First-principles data

[DFT (r2SCAN)] monoclinic WZnCa2O6 in C2/m, no. 12: hull distance = 40 meV/atom, energy of cohesion = 5.75 eV atom⁻¹, ρ = 6.02 g/cc, DFT+SOC formation energy = -2.678 eV atom⁻¹
[r2SCAN+D3(BJ)] monoclinic TiWTaS6 in Cm, no. 8: cell volume per atom = 18.8 Å3/atom
[r2SCAN+rVV10] monoclinic TeSe2 in P21/c, no. 14: electron effective mass along a direction 6° from [001] = 0.28 m_0, electron effective mass along b = 1.1 m_0, m_n* at 6° to the bc-plane normal = 1.2 m_0
[DFT (r2SCAN)] tetragonal AlPt7Ca2P3 in I-4m2, no. 119: shear modulus of elasticity = 56.6 GPa, elastic modulus (E) = 153 GPa, Poisson ratio (ν) = 0.35, ρ = 12 g/cc, modulus of hydrostatic compression = 167 GPa, universal elastic anisotropy index = 0.07
[DFT (r2SCAN)] rhombohedral PdNi6Ca3B2 in R-3m, no. 166: computed band gap E_g = 0.00 eV
[TM] rhombohedral Pb4SSe2Te in R3m, no. 160 (remark: doubtful: it includes the strain energy of another functional's geometry): enthalpy of formation = -0.52 eV atom⁻¹
[DFT (r2SCAN)] rhombohedral Sn2Zn2Mg2Ba in R-3m, no. 166: Drude plasma energy ħΩ_p = 3.35 eV, root mean square (RMS) electron velocity on the Fermi surface = 7.21 ×10⁵ m/s, resistivity–mean free path product (ρλ) = 33.9 ×10⁻¹⁶ Ω m², minimum plasma frequency = 2.63 eV, highest plasma frequency ω_p in any direction = 3.66 eV, best-axis ρλ = 29.7 ×10⁻¹⁶ Ω m²
[r2SCAN+rVV10] monoclinic Sn4AuSe2S in P2/m, no. 10: 46 component of the elastic stiffness tensor in Voigt notation = 17.4 GPa